{"formula": "triclinic PtSi4P4", "sg": "P1, No. 1", "xc": "r2SCAN meta-GGA", "C24 [GPa]": 31.6, "C25 [GPa]": -12.2, "C26 [GPa]": -16.7, "C34 [GPa]": -4.2, "C35 [GPa]": 30.4, "C36 [GPa]": 8.4}
{"formula": "tetragonal Zn4Ni9NbLi2Sb2", "sg": "I4/mmm, No. 139", "xc": "r2SCAN meta-GGA", "G-modulus [GPa]": 42, "Young's modulus [GPa]": 111}
{"formula": "monoclinic NaK5F6", "sg": "C2/m, No. 12", "xc": "r2SCAN meta-GGA", "energy separation ΔE to the next valence band [eV]": 0.00}
{"formula": "monoclinic Cu2GeF8", "sg": "C2/m, No. 12", "xc": "r2SCAN+U+rVV10", "mean net atomic charge of Cu from Bader analysis [e]": 1.46, "mean net atomic charge of Ge from Bader analysis [e]": 2.82, "mean net atomic charge of F from Bader analysis [e]": -0.72}
{"formula": "rhombohedral UY6O12", "sg": "R-3, No. 148", "xc": "r2SCAN meta-GGA", "frequency of the most intense IR-active phonon [cm-1]": 338, "intensity of the strongest IR band [km/mol]": 3793, "sum of IR intensities [km/mol]": 17317, "max. polar LO freq. [cm-1]": 670}
{"formula": "glassy Hf22.4Sc19O29.3N29.3", "xc": "r2SCAN+rVV10", "remark": "a learned potential made the glass", "average Born effective charge of Hf [e]": 4.70, "average Born effective charge of N [e]": -3.33, "average Born effective charge of O [e]": -2.71, "average Born effective charge of Sc [e]": 3.71}
{"formula": "hexagonal yttrium indate", "sg": "P63cm, No. 185", "xc": "r2SCAN meta-GGA", "remark": "signs depend on the cell's orientation", "second-order nonlinear coefficient d31 [pm/V]": -0.77, "second-order nonlinear coefficient d33 [pm/V]": 0.39}
{"formula": "monoclinic CSi7", "sg": "C2/m, No. 12", "xc": "MS-B86bl", "remark": "doubtful: it includes the strain energy of another functional's geometry", "formation enthalpy [eV per atom]": 0.96}
{"formula": "YRhSi2", "sg": "Cmcm", "case": "(101) surface", "xc": "r2SCAN+rVV10", "WF [eV]": 4.37}
{"formula": "Ag8In", "sg": "I4/mmm", "xc": "PET-OMat-S (machine-learned potential)", "lowest zone-center optical phonon frequency (negative if imaginary) [cm-1]": 76.12}
{"formula": "tetragonal TcAc2O5", "sg": "I4/m, No. 87", "xc": "HSE06 hybrid DFT", "calculated band-gap energy [eV]": 1.92}
{"formula": "rhombohedral Pt4Ni3", "sg": "R3, No. 146", "xc": "GGA-PBEsol", "maximum local magnetic moment [μB]": 0.74, "μ0M [T]": 0.41, "Fermi-level spin polarization magnitude [%]": 50, "lowest energy among non-FM spin configurations, referenced to FM [meV per magnetic atom]": 34}
{"formula": "PdTi3S6", "sg": "R-3", "xc": "r2SCAN meta-GGA", "orbital-resolved DOS at EF for Pd 4d (eV⁻¹ per Pd atom)": 0.46, "orbital-resolved DOS at EF for Ti 3d (eV⁻¹ per Ti atom)": 0.38, "orbital-resolved DOS at EF for S 3p (eV⁻¹ per S atom)": 0.12}
{"formula": "cubic YLiRb2F6", "sg": "Fm-3m, No. 225", "xc": "HSE06 hybrid DFT", "calculated band-gap energy [eV]": 9.35}
{"formula": "orthorhombic GaBa4SbO8", "sg": "Cmmm, No. 65", "case": "at 600 K", "xc": "r2SCAN meta-GGA", "median free path of the heat carriers [nm]": 15, "median group velocity vg of the heat carriers [km s⁻¹]": 2.5, "median lifetime of heat-carrying phonons [ps]": 5.3}
{"formula": "trigonal Cu3NiBa2Si2", "sg": "P3m1, No. 156", "xc": "r2SCAN meta-GGA", "DOS(EF) [per eV per atom]": 0.39}
{"formula": "hexagonal SnZrHfC", "sg": "P63mc, No. 186", "xc": "r2SCAN meta-GGA", "G-modulus [GPa]": 89.8, "Young's modulus [GPa]": 222, "ν": 0.24, "crystal density [g cm⁻³]": 9.39, "bulk modulus (K) [GPa]": 142, "A^U": 0.07}
{"formula": "monoclinic Zn7Pd4Ba3", "sg": "C2/m, No. 12", "xc": "r2SCAN meta-GGA", "optical dielectric constant (real part, 633 nm)": -7.7, "absorptive part ε2 of the complex permittivity for 633 nm light": 13}
{"formula": "NH3", "sg": "P213", "xc": "r2SCAN+rVV10", "minimum N–H interatomic distance [Å]": 1.02}
{"formula": "orthorhombic sodium aluminum hydroxycarbonate (NaAl(CO3)(OH)2)", "sg": "Imma, No. 74", "xc": "r2SCAN meta-GGA", "oxygen 2p occupation number per atom": 5.0, "VBM-referenced center of mass of the occupied O 2p partial DOS [eV]": -3.05}
{"formula": "monoclinic potassium hydrogen phosphoramidate (KPO3NH3)", "sg": "P21/c, No. 14", "xc": "r2SCAN meta-GGA", "vibrational Helmholtz free energy at 50 K [meV per atom]": 167, "vibrational Helmholtz free energy at 100 K [meV per atom]": 165, "vibrational Helmholtz free energy at 200 K [meV per atom]": 157, "vibrational Helmholtz free energy at 298 K [meV per atom]": 145, "vibrational Helmholtz free energy at 600 K [meV per atom]": 81, "vibrational Helmholtz free energy at 1000 K [meV per atom]": -45}
{"formula": "rhombohedral BaSr2P2O8", "sg": "R-3m, No. 166", "xc": "r2SCAN meta-GGA", "basal-plane hole effective mass [mₑ]": 6.2, "c-axis hole mass mh,c [mₑ]": 2.9}
{"formula": "Mg8PdAu2", "sg": "C2/m", "xc": "r2SCAN meta-GGA", "C44 [GPa]": 40.5, "C55 [GPa]": 17.4, "C66 [GPa]": 27.1, "C15 [GPa]": -6.8, "C25 [GPa]": -0.2, "C35 [GPa]": 4.1}
{"formula": "InGa2P3", "sg": "Cmc21", "case": "-2.4% biaxial strain in the (100) plane", "xc": "DFT-LDA", "calculated direct band gap [eV]": 0.931}